Computed values

DFT (r2SCAN) run on SrLa2O4 (No. 227), substitutional Ba on the La site, substitution level 1/8 finished: total spin magnetic moment of the cell = 0.999 Bohr magnetons, largest on-site spin moment = 0.209 Bohr magnetons